Calculated properties

1. K2O2 in Cmce, at 300 K: r²SCAN frequency below which heat is carried (50%) 56 cm-1, frequency below which heat is carried (90%) 153 cm-1